Computed values

1. triclinic CaMgP2O7 in P-1, no. 2: r2SCAN meta-GGA energy above the convex hull 0.0 meV/atom, crystal binding energy relative to isolated atoms 5.66 eV/atom, mass density 3.14 g cm⁻³
2. triclinic sodium copper indium fluoride (Na2CuInF8) in P-1, no. 2: r2SCAN meta-GGA energy above the convex hull 78 meV/atom, crystal binding energy relative to isolated atoms 3.74 eV/atom, mass density 4.09 g cm⁻³
3. tetragonal lithium plutonium fluoride (LiPuF4) in I4_1/a, no. 88: r2SCAN+U energy above the convex hull 47 meV/atom, mass density 6.84 g cm⁻³
4. trigonal LaCeO2S in P3m1, no. 156: r2SCAN meta-GGA energy above the convex hull 1 meV/atom, crystal binding energy relative to isolated atoms 6.73 eV/atom, mass density 5.86 g cm⁻³